First-principles data

| compound | space group | method | remark | ΔH_f [eV atom⁻¹] |
|---|---|---|---|---|
| Y2Pd4In3 | P-3m1 | AM05 | doubtful: it includes the strain energy of another functional's geometry | -0.71 |
| Au3Zn | P-6m2 | r2SCAN | - | -0.09 |
| Ti5VPt2 | P-4m2 | r2SCAN | - | -0.67 |
| PbSb2O6-type manganese antimonate | - | r2SCAN | - | -1.65 |
| Cu2Nb4O11 | Cc | r2SCAN | - | -2.43 |
| TlAcF4 | I41/amd | r2SCAN | - | -3.62 |
| ScTi5 | P-62m | PET-OMAD-S (machine-learned potential) | - | 0.04 |
| Tl4Ra3O9 | R32 | r2SCAN | - | -1.51 |
| K2NpZr2S6 | C2/m | r2SCAN+rVV10 | - | -1.86 |
| LaPd11Ag24 | Cm | r2SCAN | - | -0.10 |
| Ti4CN2 | I-4m2 | HSE06 | - | -1.41 |
| HfSn4S10 | C2/m | r2SCAN+rVV10+SOC | doubtful: it includes the strain energy of another functional's geometry | -0.83 |